[r2SCAN] H3KO8S2 (P2_1/c): single-crystal elastic constant C11 = 24.9 GPa, single-crystal elastic constant C12 = 11.7 GPa, single-crystal elastic constant C13 = 9.2 GPa, single-crystal elastic constant C22 = 30.8 GPa, single-crystal elastic constant C23 = 12.5 GPa, single-crystal elastic constant C33 = 27.2 GPa